Simulation summary

When LaIrSn2 [Immm] is calculated with r2SCAN meta-GGA, the energy above the hull (EAH) is 0.0 meV per atom, the E_coh per atom is 5.18 eV/atom, the DOS at E_F is 0.38 per eV per atom, the Sommerfeld parameter γ from the bare DOS at E_F is 3.60 mJ/(mol K²), the volumetric mass density is 9.63 g/cm3 and the E_form (SOC) is -0.777 eV/atom. We ran r²SCAN+rVV10 on Tl4UTe5 [I4/m] and found that its energy above the hull (EAH) is 65 meV per atom, its E_coh per atom is 3.27 eV/atom, its DOS at E_F is 0.45 per eV per atom, its Sommerfeld parameter γ from the bare DOS at E_F is 10.5 mJ/(mol K²), its volumetric mass density is 8.17 g/cm3 and its E_form (SOC) is -0.444 eV/atom. When Zr2CoCu [Amm2] is calculated with r2SCAN meta-GGA, the energy above the hull (EAH) is 44 meV per atom, the E_coh per atom is 5.20 eV/atom, the DOS at E_F is 0.59 per eV per atom, the Sommerfeld parameter γ from the bare DOS at E_F is 5.56 mJ/(mol K²) and the volumetric mass density is 7.44 g/cm3. We ran r²SCAN+U on Ba3FeSn2O9 [P-3m1] and found that its energy above the hull (EAH) is 43 meV per atom, its DOS at E_F is 0.08 per eV per atom, its Sommerfeld parameter γ from the bare DOS at E_F is 2.9 mJ/(mol K²), its volumetric mass density is 6.92 g/cm3 and its E_form (SOC) is -2.390 eV/atom. When Ta6NbRu [I4/mmm] is calculated with r2SCAN meta-GGA, the energy above the hull (EAH) is 7 meV per atom, the E_coh per atom is 7.73 eV/atom, the DOS at E_F is 0.85 per eV per atom, the Sommerfeld parameter γ from the bare DOS at E_F is 16.08 mJ/(mol K²), the volumetric mass density is 15.36 g/cm3 and the E_form (SOC) is -0.179 eV/atom. We ran r2SCAN meta-GGA on CaMg2Cu4 [I4/mmm] and found that its energy above the hull (EAH) is 71 meV per atom, its E_coh per atom is 3.07 eV/atom, its DOS at E_F is 0.35 per eV per atom, its Sommerfeld parameter γ from the bare DOS at E_F is 5.74 mJ/(mol K²) and its volumetric mass density is 4.84 g/cm3. When ZrTi2Ni9 [R-3m] is calculated with r2SCAN meta-GGA, the energy above the hull (EAH) is 21 meV per atom, the E_coh per atom is 5.18 eV/atom, the DOS at E_F is 0.23 per eV per atom, the Sommerfeld parameter γ from the bare DOS at E_F is 6.4 mJ/(mol K²) and the volumetric mass density is 8.34 g/cm3. We ran r2SCAN meta-GGA on LaMgSn [P4/nmm] and found that its energy above the hull (EAH) is 16 meV per atom, its E_coh per atom is 3.66 eV/atom, its DOS at E_F is 0.36 per eV per atom, its Sommerfeld parameter γ from the bare DOS at E_F is 2.55 mJ/(mol K²), its volumetric mass density is 5.47 g/cm3 and its E_form (SOC) is -0.693 eV/atom.